First-principles data

DFT (LDA) gives tetragonal PtAu in P4/mmm, tetragonal (3/3 superlattice) a volume of 16 Å³ per atom. r²SCAN+rVV10 predicts that triclinic US4Cl in P-1, triclinic has a volume of 23 Å³ per atom. DFT-r2SCAN gives tetragonal ZnGa4 in P4/mmm, tetragonal an elastic constant (C11) of 72.0 GPa, an elastic constant (C12) of 47.7 GPa, an elastic constant (C13) of 48.4 GPa, an elastic constant (C33) of 124 GPa, an elastic constant (C44) of 0.5 GPa and an elastic constant (C66) of 22.6 GPa. r²SCAN+rVV10 predicts that triclinic C12H17NOZn in P-1, triclinic has a quadrupole coupling size (Zn) of 50.0 MHz, a highest NQR line (Zn) of 14.7 MHz, a field gradient Vzz (O) of -12.6 ×10²¹ V/m², a field gradient's asymmetry (O) of 0.88, a quadrupole coupling size (O) of 7.81 MHz and a highest NQR line (O) of 2.11 MHz. DFT-PBEsol gives Ni3Sn-type Sc3In a plasma energy (carriers by spin, majority) of 2.0 eV, a states at Fermi level (carriers by spin, majority) of 0.88 per eV per atom, an electron phonon coupling lambda (carriers by spin, majority) of 0.57, a transport electron phonon coupling (carriers by spin, majority) of 0.58, a plasma energy (carriers by spin, minority) of 1.8 eV and a states at Fermi level (carriers by spin, minority) of 0.34 per eV per atom. DFT-r2SCAN predicts that orthorhombic V6Mn5Ni in Immm, orthorhombic has a field gradient Vzz (Ni) of 0.23 ×10²¹ V/m², a field gradient's asymmetry (Ni) of 0.48, a quadrupole coupling size (Ni) of 0.905 MHz and a highest NQR line (Ni) of 0.470 MHz. DFT (LDA) predicts that orthorhombic Co2Ag3Ni3 in Amm2, orthorhombic has a magnetic moment of 0.6 μB per atom. DFT-r2SCAN predicts that tetragonal ScHf2Al9 in P4/mmm, tetragonal has a mean Bader charge (Sc) of 1.25 e, a mean Bader charge (Hf) of 0.69 e and a mean Bader charge (Al) of -0.29 e.